Calculated properties

r²SCAN predicts that CuAl2S4 (space group I-42m) has a worst-axis resistivity scaling figure of merit ρ<sub>0</sub> × λ of 86.4 ×10⁻¹⁶ Ω m² and a degree of spin polarization of the current of -99 %.

HSE gives TlGdTe<sub>2</sub> (space group R-3m) a calculated band gap E<sub>g</sub> of 0.99 eV.